{"compound": "Sr₅Ca₂Mg₄O₅N₄", "space_group": "R3m", "method": "r²SCAN", "net moment [μB/formula unit]": 0.00}
{"compound": "Li₄MgN₂", "space_group": "P6₃mc", "method": "r²SCAN", "total spin moment [μB/formula unit]": 0.00}
{"compound": "RbLiS", "space_group": "Pnma", "method": "r²SCAN", "net magnetic moment [μB per formula unit]": 0.00}
{"compound": "Na₂CdGeSe₄", "space_group": "I-4", "method": "HSEsol", "magnetic moment [μB per formula unit]": 0.00}
{"compound": "LiAgPbO₃", "space_group": "C2/m", "method": "r²SCAN", "net moment per formula unit [μB]": 0.00}
{"compound": "Heusler Rh₂MnPb", "method": "r²SCAN", "total magnetic moment per formula unit [μ_B]": 5.0}
{"compound": "BaFeSn₂O₆", "space_group": "P4/mmm", "method": "GGA-PBEsol", "remark": "another spin order may be lower", "total magnetic moment [μB/formula unit]": 4.01}
{"compound": "KTi₁₈Ga₆C₉O₆", "space_group": "P-31m", "method": "r²SCAN", "total magnetic moment [μB/formula unit]": 0.00}
{"compound": "Cs₂KPuO₅", "space_group": "Immm", "method": "r²SCAN", "magnetic moment [μB per formula unit]": 0.00}
{"compound": "B20 chromium monosilicide", "method": "HSE06+D3", "total magnetic moment [μB per formula unit]": 0.51}
{"compound": "TlBiO2(NO3)2", "space_group": "P2221", "method": "r2SCAN+rVV10", "total spin moment [μB per formula unit]": 0.00}
{"compound": "SrCa2Ti2O7", "space_group": "Cmc21", "method": "HSE", "net magnetic moment [μB per formula unit]": 0.00}
{"compound": "LiAg2FeF6", "space_group": "P21/c", "method": "PBE+U", "remark": "another spin order may be lower", "total spin moment [μB/formula unit]": 5.0}
{"compound": "TaVPd4Ni2", "space_group": "C222", "method": "r²SCAN", "remark": "another spin order may be lower", "M_tot [μB per formula unit]": 1.02}
{"compound": "WTe₂Br", "space_group": "Pmmn", "method": "r2SCAN+rVV10", "total spin moment per formula unit [μB]": 0.00}
{"compound": "α-cesium orthomolybdate", "space_group": "Pnma", "method": "r2SCAN+rVV10", "total magnetic moment per formula unit [μB]": 0.00}